We ran a fit to the RPA's screening (on r²SCAN's bands) on CdTe (cadmium(II) telluride) and found that its range-separation parameter is 1.14 Å⁻¹.

We ran a fit to the RPA's screening (on r²SCAN's bands) on Ga₄AsP₃ [P4̄3m] and found that its range-separation parameter is 1.23 Å⁻¹.